r²SCAN+rVV10 shifted to the HSE06 gap gives MgK$_3$Br$_5$ (space group I4/mcm) an ordinary-ray index of refraction at a wavelength of 589 nm of 1.71 and a refractive index along the c axis at 589 nm of 1.72.

HSE gives CrNiO$_4$ (space group C2/m) a theoretical direct gap E$_g$^dir of 3.27 eV.

r²SCAN+rVV10 predicts that BSF (space group P2$_1$/m) (at 300 K) has a 50% thermal conductivity accumulation frequency at 100 nm grain size of 156 1/cm and a 90% thermal conductivity accumulation frequency at 100 nm grain size of 379 1/cm.

r²SCAN gives Rb4CuSi2O7 (space group P-1) (at 300 K) a 50% quantile of the κ$_L$-weighted phonon frequency distribution of 47 1/cm and a 90% quantile of the κ$_L$-weighted phonon frequency distribution of 454 1/cm.

r²SCAN+U shifted to the HSE06 gap predicts that ZrCrF$_6$ (space group I4/mmm) has a direct-transition absorption onset at α = 1 × 10⁴ cm⁻¹ of 5.62 eV, a theoretical offset of the absorption onset above the band gap of 1.81 eV, a direct-transition absorption onset at α = 10 × 10⁴ cm⁻¹ of 5.65 eV, a coefficient of direct absorption for 589 nm light of 0.00 per μm and a photovoltaic efficiency limit of a 0.5 μm film from direct optical transitions of 0.0 %.

r²SCAN gives AlGa$_2$Zr (space group P4/mmm) a ΔH$_f$ of -0.48 eV/atom.

r²SCAN+rVV10 predicts that C$_{10}$H$_{16}$N$_2$S$_4$ (space group P-1) has an elastic modulus c$_{24}$ of 1.3 GPa, an elastic modulus c$_{25}$ of 1.1 GPa, an elastic modulus c$_{26}$ of -3.1 GPa, an elastic modulus c$_{34}$ of -1.2 GPa, an elastic modulus c$_{35}$ of 0.1 GPa and an elastic modulus c$_{36}$ of 1.1 GPa.

r²SCAN+rVV10 shifted to the HSE06 gap gives CuYBaTe$_3$ (space group P2$_1$/m) a theoretical offset of the absorption onset above the band gap of 0.93 eV, a direct-transition absorption onset at α = 10 × 10⁴ cm⁻¹ of 2.70 eV, a coefficient of direct absorption for 589 nm light of 1.2 per μm and a photovoltaic efficiency limit of a 0.5 μm film from direct optical transitions of 13.7 %.

DD-RSH-CAM predicts that substitutional phosphorus on the sulfur site in HfS$_3$ (space group Cmcm) (site 8g at 0.2 0.91 0.25) has a transition level (+/3+) above E$_v$ of 0.48 eV, a transition level (+/3+) below E$_c$ of 1.62 eV, a donor level (0/+) above E$_v$ of 0.97 eV, a donor level (0/+) below E$_c$ of 1.13 eV, an acceptor level (−/0) above E$_v$ of 1.36 eV and an acceptor level (−/0) below E$_c$ of 0.74 eV.

r²SCAN predicts that wurtz-stannite GaCd$_2$AgSe$_4$ (space group Pmn2$_1$) (remark: signs depend on the cell's orientation) has a frequency-doubling coefficient d$_{33}$ of -34.6 pm/V, a frequency-doubling coefficient d$_{32}$ of 15.3 pm/V and a frequency-doubling coefficient d$_{31}$ of 15.2 pm/V.

r²SCAN gives the Ta$_5$Si$_3$N (21-32) surface (space group P6$_3$/mcm) a work function φ of 4.21 eV.

r²SCAN with HSE06 band edges gives IrO2 on 3C-SiC(001) (remark: this method failed its lab check) a Schottky barrier Φ$_n$ of 0.64 eV and a Schottky barrier Φ$_p$ of 1.58 eV. Measurements on IrO2 on SiC (4H) find a Schottky barrier for electrons of 1.64 eV (298 K, as-deposited contact, zero-bias apparent barrier, I-V).

r²SCAN gives ZnAl$_2$Se$_4$O$_{12}$ (space group Pc) a ΔE$_{hull}$ of 2 meV atom⁻¹, an E$_{coh}$ per atom of 4.34 eV/atom and a ρ of 4.22 g cm⁻³.

r²SCAN predicts that Pb$_2$K$_5$F$_{13}$ (space group C2/m) has an average volume of potassium atoms by Bader partitioning of 19.2 Å^3, an average volume of lead atoms by Bader partitioning of 12.8 Å^3 and an average volume of fluorine atoms by Bader partitioning of 16.2 Å^3.

HSE gives the tetragonal CuGaSe$_2$(101)/chalcopyrite MgGeP$_2$(101) heterojunction, lattice match 2 (remark: this method missed its lab check) a valence-band offset (CuGaSe$_2$ minus MgGeP$_2$) of -0.10 eV and a conduction-band offset (CuGaSe$_2$ minus MgGeP$_2$) of -0.81 eV.

r²SCAN+rVV10 predicts that NaCmSe$_2$ (space group R-3m) has an in-plane (ab) electron effective mass of 0.56 m_e and a m$_e$*[001] of 0.82 m_e.

GGA-PBEsol gives PtNi (space group Pm-3m) a net magnetic moment μ of 0.00 μ_B/atom. When PtNi (disordered, Fm-3m) is measured, the saturation moment per atom is 0.25 μB (disordered, vibrating sample magnetometer).

r²SCAN+rVV10 gives Fm-3m HfO2(110) on Cmcm MgTi2O5(001) an ideal work of separation (W$_{sep}$) of 2.54 J/m2, a shortest distance across the interface of 1.99 Å and an interfacial dipole energy of 0.561 eV.

r²SCAN gives Au$_2$VTa$_2$ (space group I4/mmm) a ρλ figure of merit along the worst transport axis of 18.9 ×10⁻¹⁶ Ω m².

r²SCAN predicts that Pd5Pt5Al2 (space group C2/m) has a Pt–Al nearest-neighbor distance of 2.61 Å, a Pd–Al nearest-neighbor distance of 2.64 Å, a closest Pt–Pt contact distance of 2.69 Å, a Pd–Pt nearest-neighbor distance of 2.70 Å and a closest Pd–Pd contact distance of 2.76 Å.

optB88-vdW predicts that the AgAuPdCa (100) surface (space group I-4m2) (4.2 Å film) has a work function φ of 3.30 eV.

rev-vdW-DF2 gives the AlPtCa (010) surface (space group Pbcm) (3.8 Å film) (remark: doubtful: it includes the strain energy of another functional's geometry) a surface energy γ of 1.40 J/m2.

DFT-LDA predicts that RuVHf$_2$ (space group P4/mmm) (on the lattice of Hf2TaRu) has a density of states within about 0.2 eV of the Fermi energy of 1.321 states/eV per atom and a Fermi-surface average of v$_F$ of 3.093 10⁵ m/s.

GGA-PBEsol gives AgMg$_2$Sr (space group Cmcm) an average volume per atom of 26.1 Å^3/atom.